Computed values

| compound | symmetry | theory | result |
|---|---|---|---|
| Mg2 Se4 Si1 | I-42m | DFT (r2SCAN) | volume of the conventional unit cell 378.9 Å³; number of atoms in the cell 14 |
| Cu2 In1 Zr1 | Fm-3m | r2SCAN+SOC | volume of the conventional unit cell 260.4 Å³; number of formula units Z 4 |
| vanadium monosulfide (VS) | P1 | DFT (r2SCAN) | volume of the conventional unit cell 97.02 Å³; number of atoms in the cell 6 |
| LiScTe2 | R3m | SevenNet-0 (machine-learned potential) | volume of the conventional unit cell (hexagonal axes) 409.1 Å³; number of formula units Z 3; volume per atom 34.10 Å³ |
| Ag4 Cu1 Rh1 | I422 | DFT-PBEsol | volume of the conventional unit cell (12 atoms) 193.8 Å³ |
| Pt4 Ru1 | I4/m | hybrid DFT (HSE06) | volume of the conventional unit cell (Z = 2) 147.2 Å³ |
| Cl14 Po3 Zr3 | P-1 | HSE06+D3 | volume of the conventional unit cell 1140 Å³; number of formula units Z 2; volume per atom 28.51 Å³ |
| tetragonal Heusler Rh2FeSn | - | OFR2 | volume of the conventional unit cell (8 atoms) 117.8 Å³; volume per atom 14.72 Å³ |